Calculated properties

r2SCAN+rVV10 gives Bi<sub>2</sub>Be<sub>3</sub>Ni<sub>5</sub> (P4/nmm, no. 129) a M<sub>tot</sub> per f.u. of 0.00 μB. r2SCAN+rVV10 gives hexagonal GaInO<sub>3</sub> a total spin moment per formula unit of 0.00 μB. r2SCAN+rVV10 predicts that K4N2Br3 (C2/c) has a magnetic moment of 1.00 μB per formula unit. optB86b-vdW predicts that ThNF (R-3m) has a total spin moment of 0.00 μB per formula unit. HSE03 predicts that UCoP2 (P4/nmm) has a total magnetic moment of 2.71 μB/formula unit. r2SCAN+rVV10 predicts that cubic perovskite NbBaO<sub>3</sub> (Pm-3m, no. 221) has a magnetic moment per formula unit of 0.00 μB. r2SCAN+U+rVV10 gives FeTl<sub>2</sub>LiCl<sub>6</sub> (P4/mbm, no. 127) a net moment of 0.00 μB/formula unit. r2SCAN+U gives CrMnGeO<sub>6</sub> (Pna2<sub>1</sub>, no. 33) a total spin moment per formula unit of 5.00 μB. PBEsol gives PbMn (P2<sub>1</sub>3, no. 198) (remark: another spin order may be lower) a total spin moment of 3.15 μB per formula unit. r2SCAN gives RhPt<sub>2</sub>Ge (I4/mcm, no. 140) a net magnetic moment of 0.00 μB/formula unit. r2SCAN gives SnGe (P2<sub>1</sub>/m, no. 11) a total spin moment per formula unit of 0.00 μB. r2SCAN predicts that Pt<sub>2</sub>AcGe<sub>2</sub> (I4/mmm, no. 139) has a net magnetic moment of 0.00 μB/formula unit. r2SCAN predicts that TiCo<sub>2</sub>Ge (Fm-3m, no. 225) has a net magnetic moment of 2.0 μB/formula unit. r2SCAN+rVV10 gives thallium indium disulfide-III (P6<sub>3</sub>/mmc, no. 194) a net magnetic moment of 0.00 μB per formula unit. vdW-DF-cx predicts that Bi<sub>3</sub>Rh (Pnma, no. 62) has a total magnetic moment per formula unit of 0.00 μB. r2SCAN+U gives FeNa<sub>2</sub>F<sub>4</sub> (Pbam, no. 55) (remark: the magnetic order is undecided) a total spin moment per formula unit of 4.00 μB. r2SCAN+D4 gives MoWS<sub>8</sub> (P-1, no. 2) a net moment per formula unit of 0.00 μB. r2SCAN+rVV10 gives CaPtF6 (P-31c) a M<sub>tot</sub> per f.u. of 0.00 μB. PBEsol predicts that Pt<sub>2</sub>Pd<sub>3</sub>Fe<sub>4</sub> (Imm2, no. 44) (remark: another spin order may be lower) has a magnetic moment per formula unit of 13.03 μB. r2SCAN predicts that Cr<sub>3</sub>As (Pm-3n, no. 223) has a net moment per formula unit of 0.00 μB. r2SCAN gives La5ZnGe3 (P63/mcm) a net moment of 2.44 μB/formula unit. r2SCAN gives ZnAt<sub>2</sub> (P-3m1, no. 164) a net moment of 0.00 μB/formula unit. r2SCAN predicts that Mo3Al4B2 (Cmcm) has a net magnetic moment of 0.00 μB/formula unit. r2SCAN predicts that Sc4MgH6 (I4/mmm) has a total magnetic moment per formula unit of 0.00 μB. AM05 gives RuVTe<sub>3</sub> (R-3, no. 148) (remark: another spin order may be lower) a total spin moment per formula unit of 1.45 μB. r2SCANh gives Sr2Pt3O8 (R-3m) a magnetic moment of 0.00 μB/formula unit. PBE gives Ba<sub>3</sub>Sb (Pm-3m, no. 221) a magnetic moment of 0.00 μB per formula unit. r2SCAN predicts that AlCo3 (Pm-3m) has a magnetic moment of 4.54 μB per formula unit. r2SCAN predicts that ZrCaN<sub>2</sub> (R-3m, no. 166) has a total magnetic moment of 0.00 μB per formula unit. r2SCAN+rVV10 predicts that SnZnAg<sub>2</sub>Te<sub>4</sub> (I-42m, no. 121) has a magnetic moment of 0.00 μB per formula unit. r2SCAN gives SnSr<sub>3</sub>SeS<sub>3</sub> (Pmn2<sub>1</sub>, no. 31) a magnetic moment of 0.00 μB per formula unit. r2SCAN gives MoNb (Pm-3m, no. 221) a magnetic moment of 0.00 μB/formula unit.